formula & symmetry & system & theory & remark & formation energy with the Fermi level at midgap [eV] \\
\hline
Ba$_{3}$P$_{2}$Se$_{8}$ & P2$_{1}$/c, no. 14 & Ba vacancy ($\mathrm{V_{Ba}}$), Wyck. 4e, frac. coords 0.42 0.52 0.33, defect's lowest-energy growth limit & r2SCAN+rVV10 with HSE06 band edges & further charges may be stable & 1.23 \\